Calculated properties

compound  space group  case  theory  result
V6CoGa  Pm-3  (111) face, top layer a half-occupied layer of Ga, then 3 V  r2SCAN  outward relaxation of surface Ga atoms relative to the slab center 0.02 angstrom
CeRu2B2  Fddd  (111) face, top layer Ce, then B  r2SCAN  outward relaxation of surface Ce atoms relative to the slab center -0.07 angstrom
lambda-NdBO3  -  (100) face, top layer BO3, then Nd  r2SCAN  outward relaxation of surface B atoms relative to the slab center -0.07 angstrom
GdB12  Fm-3m  (110) face, top layer a half-occupied layer of GdB2, then 5 B  r2SCAN  outward relaxation of surface B atoms relative to the slab center -0.15 angstrom; outward relaxation of surface Gd atoms relative to the slab center -0.07 angstrom
CoInTiS3  P2_1/m  (001) face, top layer S, then TiS  r2SCAN  outward relaxation of surface S atoms relative to the slab center 0.18 angstrom
La2Y3Ni2  C2/m  (001) face, top layer a half-occupied layer of Y, then La  r2SCAN  outward relaxation of surface Y atoms relative to the slab center -0.37 angstrom
Ca3Mn2O6  I4/mmm  (001) face, top layer O, then Ca  r2SCAN+U  outward relaxation of surface O atoms relative to the slab center 0.01 angstrom
Li16Ta2ON8  R-3  (0001) face, top layer 3 Li, then 3 N  r2SCAN  outward relaxation of surface Li atoms relative to the slab center -0.07 angstrom
SmPdAl  Pnma  (101) face, top layer Sm, then Pd  r2SCAN  outward relaxation of surface Sm atoms relative to the slab center -0.12 angstrom
Sb2TeSe5  Cmcm  (100) face, top layer a half-occupied layer of Sb2TeSe5, then Sb2TeSe5  r2SCAN+rVV10  outward relaxation of surface Sb atoms relative to the slab center 0.17 angstrom; outward relaxation of surface Te atoms relative to the slab center 0.11 angstrom
ε-Cu3Sb  -  (011) face, top layer Cu, then Cu and Cu  r2SCAN  outward relaxation of surface Cu atoms relative to the slab center -0.67 angstrom
Cs4MnAs2S8  P-1  (010) face, top layer Cs, then 2 S  r2SCAN+rVV10  outward relaxation of surface Cs atoms relative to the slab center -0.17 angstrom
Mg2CoIr5B2  P4/mbm  (110) face, top layer a half-occupied layer of Co, then MgIr2  r2SCAN  outward relaxation of surface Co atoms relative to the slab center -0.13 angstrom
NbVO4  C2/m  (010) face, top layer NbVO4, then NbVO4  r2SCAN+U  outward relaxation of surface V atoms relative to the slab center 0.01 angstrom; outward relaxation of surface Nb atoms relative to the slab center -0.08 angstrom
BaSnS2  P2_1/c  (010) face, top layer BaS, then Sn  r2SCAN+rVV10  outward relaxation of surface Ba atoms relative to the slab center -0.03 angstrom; outward relaxation of surface S atoms relative to the slab center 0.02 angstrom
MgZnMnF6  P-31c  (10-10) face, top layer ZnF2 (out of MgZnF4), then MgF2 (out of MgZnF4) and Mn2F4  r2SCAN+U  outward relaxation of surface F atoms relative to the slab center 0.04 angstrom; outward relaxation of surface Zn atoms relative to the slab center -0.23 angstrom
KCdCl3  Pnma  (100) face, top layer Cl, then K  r2SCAN+rVV10  outward relaxation of surface Cl atoms relative to the slab center -0.05 angstrom
NaAu(CN3S2)2·3H2O  P-1  (010) face, top layer H, then H and O  r2SCAN+rVV10  outward relaxation of surface H atoms relative to the slab center -0.52 angstrom
Ca2InGaN2  P4mm  (110) face, top layer Ca2InGaN2, then Ca2InGaN2  r2SCAN  outward relaxation of surface Ca atoms relative to the slab center -0.08 angstrom; outward relaxation of surface Ga atoms relative to the slab center 0.13 angstrom; outward relaxation of surface N atoms relative to the slab center -0.10 angstrom; outward relaxation of surface In atoms relative to the slab center 0.17 angstrom
Pt5AgSi  P4/mmm  (100) face, top layer a half-occupied layer of Pt2Ag, then Pt3Si  r2SCAN  outward relaxation of surface Pt atoms relative to the slab center -0.23 angstrom; outward relaxation of surface Ag atoms relative to the slab center -0.08 angstrom
Hf6C5  C2/m  (131) face, top layer Hf6C5, then Hf6C5  r2SCAN  outward relaxation of surface Hf atoms relative to the slab center -0.08 angstrom; outward relaxation of surface C atoms relative to the slab center 0.00 angstrom
cubic perovskite SrVO3  -  (110) face, top layer a half-occupied layer of O, then SrVO  r2SCAN  outward relaxation of surface O atoms relative to the slab center -0.21 angstrom
NdTe2Se  Cmcm  (010) face, top layer 2 Te, then Nd  r2SCAN+rVV10  outward relaxation of surface Te atoms relative to the slab center 0.01 angstrom
NaYbS2  R-3m  (10-11) face, top layer a half-occupied layer of Na, then S  r2SCAN  outward relaxation of surface Na atoms relative to the slab center -0.24 angstrom
B2 RhGa  Pm-3m  (111) surface, ending in half a plane of Ga over Rh  r2SCAN  outward relaxation of surface Ga atoms relative to the slab center -0.18 angstrom
AlN  P42/mnm  (001) surface, ending in AlN over AlN  r2SCAN  outward relaxation of surface Al atoms relative to the slab center -0.17 angstrom; outward relaxation of surface N atoms relative to the slab center -0.01 angstrom
MgAlO(PO4)  P2_1/c  (100) face, top layer Mg, then O  r2SCAN  outward relaxation of surface Mg atoms relative to the slab center -1.43 angstrom
BaGa2H2  P-3m1  (01-11) face, top layer H, then Ga  r2SCAN  outward relaxation of surface H atoms relative to the slab center 0.07 angstrom
In3GaO6  R-3  (21-34) face, top layer InO, then InO2  r2SCAN  outward relaxation of surface O atoms relative to the slab center 0.03 angstrom; outward relaxation of surface In atoms relative to the slab center -0.32 angstrom
TmPd2Si2  I4/mmm  (103) face, top layer Pd, then Si  r2SCAN  outward relaxation of surface Pd atoms relative to the slab center -0.27 angstrom
PrCuIn  P-62m  (10-10) face, top layer Pr, then Cu  r2SCAN  outward relaxation of surface Pr atoms relative to the slab center -0.18 angstrom
SrCu2(SeO3)2Cl2  P2_1  (001) face, top layer Cu, then SeO2Cl  r2SCAN  outward relaxation of surface Cu atoms relative to the slab center -0.57 angstrom